Computed values

* Pmc21 AlGaN2(110) [wurtzite (10-10)] on Fdd2 Ba3P4(010): r2SCAN+rVV10 with HSE06 band edges valence band offset of the film with respect to the substrate -1.34 eV, conduction band offset of the film with respect to the substrate 1.98 eV
* La6GaTe5 in C2/m: r2SCAN+rVV10 closest La–Ga contact distance 3.07 angstrom, closest La–Te contact distance 3.23 angstrom
* TiK2OS2 in No. 15: r2SCAN shifted to the HSE06 gap computed absorption threshold measured from the band-gap energy 0.03 eV, threshold energy for direct absorption of 10 per micrometer 2.69 eV, α at 589 nm (direct transitions only) 0.00 per μm, ideal PCE at 0.5 μm absorber thickness (direct transitions only) 10.5 %
* Tc3Te4Cl in No. 2: r2SCAN+rVV10 4d orbital population per Tc atom (occupied states) 6.1, occupied Tc 4d band centre relative to the VBM -3.20 eV, 5s orbital population per Te atom (occupied states) 1.8, occupied Te 5s band centre relative to the VBM -11.62 eV, 5p orbital population per Te atom (occupied states) 4.1, occupied Te 5p band centre relative to the VBM -3.28 eV
* GaNi4Ti in No. 65: hybrid DFT (HSE06) minimum optical phonon frequency ω_min at the Γ point (imaginary modes negative) -80.02 cm-1
* IrCd2Li3O6 in No. 12: DFT (r2SCAN) V/N 11.0 Å³/atom
* MnK2F5 in No. 15: r2SCAN with spin–orbit coupling magnetic anisotropy constant K 0.75 MJ/m³, anisotropy energy E_ani 0.61 meV per magnetic atom
* Sr4Zr4O11 in Pm: r2SCAN shifted to the HSE06 gap long-wavelength refractive index 2.38, high-frequency dielectric constant 5.69, index of refraction at 589 nm 2.16, Δn(λ → ∞) 0.091, birefringence at 589 nm 0.535, threshold energy for direct absorption of 1 per micrometer 0.85 eV
* Cu2YLaO2Se2 in No. 99: DFT (r2SCAN) electron effective mass m* 0.34 m0
* KLiMn2Si4O12 in C2/m: r2SCAN+U and HSE06 largest ω_LO among the polar modes 1124 cm-1
* LiSnF5 in C2/c: DFT (r2SCAN) average net Bader charge per Li atom 0.92 e, average net Bader charge per Sn atom 2.87 e, average net Bader charge per F atom -0.76 e
* Ni4ZnO6 in No. 63: PBEsol+DMFT at 600 K, paramagnetic largest equal-time local moment ⟨m_z²⟩^(1/2) from dynamical mean-field theory (DMFT) 1.84 μ_B, largest long-lived local moment of the paramagnet along a single axis from dynamical mean-field theory 1.74 μ_B, charge gap of the paramagnetic DMFT solution 0.0 eV
* RhBi2S4 in No. 12: DFT (r2SCAN) closest Rh–S contact distance 2.35 angstrom, closest Bi–S contact distance 2.66 angstrom
* CdxMg1−xS (x = 0.25)/Ge interface, pseudomorphic on GaAs(110): HSE06 with spin–orbit coupling (remark: this method failed a lab check: barrier for electrons) conduction band offset of the second layer with respect to the first layer -0.114 eV
* Mo2Co2PtNi in P4/mmm: PET-OMat-S (machine-learned potential) (remark: doubtful: the cell is unstable against strain in DFT) elastic constant C11 196.0 GPa, elastic constant C12 286.2 GPa, elastic constant C13 159.1 GPa, elastic constant C33 353.5 GPa, elastic constant C44 83.07 GPa
* GaRh3 in No. 44: DFT (r2SCAN) width of the hyperbolic region 0.00 eV, mean imaginary part of the interband dielectric function from 800 to 2500 nm 67
* Ba2Ag4BiAs3 in P-4m2, neutral Ag interstitial, 30-atom cell, from the pure elements: PET-OMat-S (machine-learned potential) formation energy E_f 1.27 eV
* BaPt2 in P6/mmm: DFT (r2SCAN) average net Bader charge per Ba atom 1.38 e, average net Bader charge per Pt atom -0.69 e
* ordered RuGa0.75Al0.25 in No. 47: DFT (r2SCAN) V_zz(Al) -0.32 ×10²¹ V/m², Al-site field-gradient asymmetry parameter 0.31, Al quadrupolar coupling magnitude 1.13 MHz, position of the highest-frequency peak in the aluminum NQR spectrum 0.334 MHz
* Au3F8 in No. 14: r2SCAN+rVV10 T_CW 1.3 K
* Al2MgS4 in No. 82: DFT (r2SCAN) bulk-to-shear modulus ratio 1.85, longitudinal sound velocity 5.88 km s⁻¹, S-wave velocity V_S 3.29 km s⁻¹, average sound speed v_avg 3.67 km s⁻¹, Debye temp. 389 K, minimum lattice thermal conductivity 0.88 W/mK
* Tb2CeRb3S6 in No. 12: r2SCAN+rVV10 electron effective mass m* 0.69 m0
* Au3GaSb2 in I4/mmm: DFT-PBEsol V/N 21.7 Å³/atom
* SrBa4Sb3O12 in No. 229, 121Sb Mössbauer spectrum: DFT (r2SCAN) Sb isomer shift relative to InSb 3.60 mm/s, electric quadrupole interaction parameter eQV_zz for antimony 12.47 mm/s, V_zz(Sb) -28.4 ×10²¹ V/m², Sb-site field-gradient asymmetry parameter 0.00